Simulation summary

crystal & symmetry & functional & result \\
\hline
Sn₃WO₆ & C2/m & HSE06 & volume of the conventional unit cell 698.4 Å³; number of formula units Z 4 \\
YZnSi & I4₁md & r2SCAN & cell volume 235.3 Å³; number of formula units Z 4 \\